With r²SCAN+rVV10, we obtain for Na2Mn2VTe6 [C2/m] an E_hull of 47 meV atom⁻¹, a cohesive energy E_c of 3.29 eV/atom, a DOS at the Fermi level of 0.41 per eV per atom, a band-structure Sommerfeld coefficient γ_band of 10.7 mJ/(mol K²), a density ρ of 5.28 g cm⁻³ and a DFT+SOC formation energy of -0.636 eV/atom.
Calculations on La2PtZn [Amm2] with r2SCAN yield an E_hull of 37 meV atom⁻¹, a cohesive energy E_c of 4.53 eV/atom, a DOS at the Fermi level of 0.77 per eV per atom, a band-structure Sommerfeld coefficient γ_band of 7.28 mJ/(mol K²), a density ρ of 8.48 g cm⁻³ and a DFT+SOC formation energy of -0.767 eV/atom.